Calculated properties

Task: estimate the DFT (r2SCAN) result for MgZn2Ga8 in C2/m.
Answer: Vzz at the Mg nucleus -0.47 ×10²¹ V/m², EFG asymmetry (Mg) 0.93, absolute value of the nuclear quadrupole coupling constant of magnesium 2.28 MHz, highest-frequency Mg NQR line 0.609 MHz, Vzz at the Zn nucleus 1.54 ×10²¹ V/m² and EFG asymmetry (Zn) 0.21

Task: estimate the DFT (r2SCAN) result for Ir2MoNb in P4/mmm.
Answer: elastic stiffness C11 410 GPa, elastic stiffness C12 267 GPa, elastic stiffness C13 218 GPa, elastic stiffness C33 503 GPa, elastic stiffness C44 179 GPa and elastic stiffness C66 225 GPa

Task: estimate the r²SCAN+rVV10 result for amorphous C67B28Si5 at 2.778 g/cm³ (remark: a learned potential made the glass).
Answer: harmonic cV at 100 K 0.118 J/(g K), harmonic cV at 150 K 0.276 J/(g K), harmonic cV at 200 K 0.459 J/(g K), harmonic cV at 250 K 0.643 J/(g K), harmonic cV at room temperature 0.817 J/(g K) and harmonic cV at 400 K 1.11 J/(g K)

Q: What does DFT (r2SCAN) give for CuNi5Fe2 in I4/mmm?
A: The formation energy per atom is -0.1 eV atom⁻¹.

Task: estimate the r²SCAN+rVV10 result for La6As2P3S in C2/m.
Answer: average QTAIM atomic volume of La 22.6 Å^3, average QTAIM atomic volume of As 34.8 Å^3, average QTAIM atomic volume of P 32.8 Å^3 and average QTAIM atomic volume of S 30.6 Å^3

Q: What does r²SCAN+rVV10 give for a (0001) slab of PtS2 in R-3m (terminated by S over Pt)?
A: The cleavage energy is 12.6 meV/Å² and the direction-averaged surface stress (tensile positive) is 0.0 N/m.

Q: What does r²SCAN+rVV10 give for Ba4Te3F2 in C2/m?
A: The Pugh's ratio B/G is 2.08, the longitudinal wave speed cL is 3.31 km s⁻¹, the transverse wave speed cT is 1.79 km s⁻¹, the average speed of sound is 2.00 km s⁻¹, the Debye temperature (ΘD) is 184 K and the κ_min is 0.37 W/m-K.

Q: What does r²SCAN with HSE06 band edges give for the point defect Va_{Ag} in fischesserite AuAg3Se2 (in the growth that favours it most)?
A: The formation energy (EF = Eg/2) is 0.19 eV.

Task: estimate the DFT (r2SCAN) result for La3Rh2Zn2Si4 in Immm.
Answer: n(Zn 3d) per atom summed over filled states 9.9, occupied Zn 3d band center relative to the Fermi level -7.58 eV, n(Si 3p) per atom summed over filled states 3.1 and occupied Si 3p band center relative to the Fermi level -3.08 eV

Task: estimate the r²SCAN+rVV10 result for SnIn2HgI4 in C2/m.
Answer: m*h,b 0.25 m₀, m*h,∥c 0.37 m₀ and hole effective mass perpendicular to the bc plane 1.4 m₀

Task: estimate the r²SCAN + SOC result for PtRhFe2 in P4/mmm.
Answer: m_orb(Fe) for M ∥ c 0.057 μB

Q: What does hybrid DFT (HSE06) give for Al2AgCuCo4 in Cmmm (+4.5% biaxial strain in the (001) plane) (remark: doubtful: the run may have ended in a false, metastable or unconverged electronic or spin state)?
A: The lowest ω_opt(Γ) (< 0 if imaginary) is -1066 cm-1.